vdW-DF-cx predicts that thorium nitride iodide in Pmmn, orthorhombic has a net moment per formula unit of 0.00 μB.
r2SCAN+rVV10 predicts that Rb2PdS6 in Pccm, orthorhombic has a total magnetic moment of 0.00 μB/formula unit.
r2SCAN-L predicts that Pd3S in Cmcm, orthorhombic has a magnetic moment of 0.00 μB/formula unit.
r²SCAN gives Nb12TlInSi4C6 in P-6 a magnetic moment of 0.00 μB per formula unit.
r²SCAN gives CsPt2Au in P63/mmc, hexagonal a magnetic moment of 0.00 μB per formula unit.
GGA-PBEsol predicts that Ti5VAg8 in Cmmm, orthorhombic (remark: not the ground state) has a total magnetic moment of 1.97 μB/formula unit.
r²SCAN predicts that C15 NbBe2 has a magnetic moment of 0.00 μB/formula unit.
HSE06+D3 gives γ-GaSe in R3m a net moment per formula unit of 0.00 μB.
r²SCAN predicts that dilithium selenide in C2/m, monoclinic has a total magnetic moment per formula unit of 0.00 μB.
r²SCAN predicts that Ta3Ru8Al3Sn2 in Pm-3m, cubic has a total magnetic moment of 0.00 μB/formula unit.
RS-DDH gives BeMnTe2 in I-42d, tetragonal a magnetic moment of 0.00 μB/formula unit.
AM05 gives AuCoPd2As2 in P-4m2, tetragonal (remark: another spin order may be lower) a net magnetic moment of 1.42 μB per formula unit.
r2SCAN+rVV10 gives Cs2Gd2Bi2S in I4/mmm, tetragonal a total spin moment per formula unit of 13.98 μB.
r2SCAN+rVV10 predicts that lithium gallium oxide in I-42d, tetragonal has a net moment of 0.00 μB/formula unit.
r²SCAN predicts that Sc5S2 in C2/c has a magnetic moment of 0.00 μB/formula unit.
r²SCAN gives Cu4HfO4 in P-1 a total spin moment per formula unit of 0.00 μB.
r²SCAN predicts that Tb2Mg3Ni2 in Cmmm, orthorhombic (remark: 4f moments left out) has a net magnetic moment of 0.00 μB per formula unit.
v2-sregTM gives Co5NiAl6 in Immm, orthorhombic (remark: another spin order may be lower) a magnetic moment of 1.66 μB per formula unit.
LDA gives Mn3Ni3GeP2 in P-6, hexagonal (remark: another spin order may be lower) a magnetic moment of 8.05 μB per formula unit.
r2SCAN+U predicts that LiTl2PuBr6 in P21/c, monoclinic has a net magnetic moment per f.u. of 5.0 Bohr magnetons.
r2SCAN+D4 predicts that IrTe6Cl3 in R-3c, rhombohedral has a net moment per formula unit of 0.00 μB.
r2SCAN+rVV10 gives CdMoTe2 in R-3m, rhombohedral a magnetic moment of 0.00 μB per formula unit.
rVV10 gives ZrV4Se10 in P-3m1, trigonal (remark: another spin order may be lower) a total spin moment per formula unit of 4.27 μB.
r²SCAN predicts that Y3U2O10 in C2/m (remark: the magnetic order is undecided) has a net magnetic moment of 1.00 μB/formula unit.
r2SCAN+rVV10 predicts that Pb3Ti2O7 in Cmc21 has a magnetic moment of 0.00 μB/formula unit.
GGA-PBE predicts that SrCa5Sn3 in Cccm, orthorhombic has a magnetic moment per formula unit of 0.00 μB.
LDA predicts that Ce2CuRuSi2 in P-4m2, tetragonal (remark: another spin order may be lower) has a total magnetic moment of 0.73 μB per formula unit.
r²SCAN gives sodium hexafluorohafnate(IV) in Fddd, orthorhombic a magnetic moment of 0.00 μB per formula unit.
PBE+U gives nickel titanium oxide in R3c, rhombohedral a magnetic moment per formula unit of 0.00 μB.
GGA-PBE predicts that Y3Mn13B2 in C222, orthorhombic (remark: another spin order may be lower) has a total moment μ_tot of 3.46 μB per formula unit.
PBE+U predicts that Bi2V2O7 in Fd-3m, cubic (remark: another spin order may be lower) has a net magnetic moment of 2.00 μB/formula unit.
GGA-PBEsol predicts that Al2CoCu2 in I4/mmm, tetragonal has a total spin moment of 0.35 μB/formula unit.